DFT results

## Na2ZnPt2O6 (C2/m), at 300 K
r2SCAN results
cubic-to-harmonic force ratio in percent at classical thermal displacements: 14
percentage contribution of four-phonon processes to the scattering of heat-carrying phonons: 8
percentage of κ_lat carried by phonon coherences: 4

## SrI2 (Pnma), at 300 K
r2SCAN+rVV10 results
cubic-to-harmonic force ratio in percent at classical thermal displacements: 25
percentage contribution of four-phonon processes to the scattering of heat-carrying phonons: 8
percentage of κ_lat carried by phonon coherences: 8

## SrB2S4 (P21/c), at 300 K
r2SCAN results
cubic-to-harmonic force ratio in percent at classical thermal displacements: 15
percentage contribution of four-phonon processes to the scattering of heat-carrying phonons: 7
percentage of κ_lat carried by phonon coherences: 12

## Ca2RuO4 (Pbca), at 600 K
r2SCAN results
cubic-to-harmonic force ratio in percent at classical thermal displacements: 24
percentage contribution of four-phonon processes to the scattering of heat-carrying phonons: 9
percentage of κ_lat carried by phonon coherences: 20

## Ge (P43212), at 600 K
r2SCAN results
cubic-to-harmonic force ratio in percent at classical thermal displacements: 24
percentage contribution of four-phonon processes to the scattering of heat-carrying phonons: 11
percentage of κ_lat carried by phonon coherences: 2

## Tb2Ti2O5S2 (I4/mmm), at 300 K
r2SCAN results
cubic-to-harmonic force ratio in percent at classical thermal displacements: 15
percentage contribution of four-phonon processes to the scattering of heat-carrying phonons: 5
percentage of κ_lat carried by phonon coherences: 7

## delafossite CuScO2 (R-3m), at 300 K
r2SCAN results
cubic-to-harmonic force ratio in percent at classical thermal displacements: 19
percentage contribution of four-phonon processes to the scattering of heat-carrying phonons: 17
percentage of κ_lat carried by phonon coherences: 1

## Sr2CuO2I2 (I4/mmm), at 300 K
r2SCAN+rVV10 results
cubic-to-harmonic force ratio in percent at classical thermal displacements: 18
percentage contribution of four-phonon processes to the scattering of heat-carrying phonons: 5
percentage of κ_lat carried by phonon coherences: 3